First-principles data

[HSE06] O₆₆.₆₇Ti₃₃.₃₃ glass, gallium substituting for titanium (remark: this method failed its lab check; a learned potential made the glass; the carrier often lies away from the defect): standard deviation of the thermodynamic transition level ε(0/-1) with respect to the VBM, over sites = 0.09 eV, standard deviation of the thermodynamic transition level ε(-1/-2) with respect to the VBM, over sites = 0.09 eV, standard deviation of the thermodynamic transition level ε(-2/-3) with respect to the VBM, over sites = 0.13 eV, standard deviation of the thermodynamic transition level ε(-1/-3) with respect to the VBM, over sites = 0.09 eV
[HSE06] O₆₀Ga₄₀ glass, nitrogen in an interstitial position (remark: this method failed its lab check; a learned potential made the glass): standard deviation of the thermodynamic transition level ε(+1/0) with respect to the VBM, over sites = 0.43 eV, standard deviation of the thermodynamic transition level ε(0/-1) with respect to the VBM, over sites = 0.55 eV, standard deviation of the thermodynamic transition level ε(-2/-3) with respect to the VBM, over sites = 0.37 eV, standard deviation of the thermodynamic transition level ε(+1/-1) with respect to the VBM, over sites = 0.31 eV, standard deviation of the thermodynamic transition level ε(0/-2) with respect to the VBM, over sites = 0.10 eV, standard deviation of the thermodynamic transition level ε(-1/-3) with respect to the VBM, over sites = 0.28 eV